| formula | symmetry | theory | result |
|---|---|---|---|
| NaPF4 | Cmcm | PBE+D3(BJ) | volume of the conventional unit cell (Z = 4) 365.7 Å³; volume per atom 15.24 Å³ |
| As5 B6 Sb1 | Pm, monoclinic | MACE-MPA-0+D3(BJ) (machine-learned potential) | volume of the conventional unit cell (12 atoms) 171.4 Å³; volume per atom 14.28 Å³ |